r2SCAN meta-GGA gives Sr2GeS4 [P21/m] a net magnetic moment of 0.00 μB/formula unit.
r2SCAN meta-GGA gives monoclinic NiAuTe [C2/m] a total magnetic moment of 0.00 μB per formula unit.
AM05 gives Ba2CoOsO6 [Fm-3m] (remark: not the ground state) a total spin moment of 4.12 μB per formula unit.
HSEsol predicts that triclinic Ag₁₆PbMg₇Ge₈Se₃₂ [P1] has a total spin moment per formula unit of 0.00 μB.
r2SCAN meta-GGA gives rhombohedral Pa₂Pt₅In₄ [R3m] a net moment per formula unit of 0.00 μB.
HSE06 hybrid DFT gives Ba2PbHfO6 [Fm-3m] a total magnetic moment of 0.00 μB per formula unit.
r2SCAN meta-GGA predicts that A-site-ordered perovskite NaCu₃Ru₄O₁₂ has a magnetic moment of 6.0 μB/formula unit.
r2SCAN meta-GGA predicts that orthorhombic Ta₃C₂N [Immm] has a total spin moment of 0.00 μB/formula unit.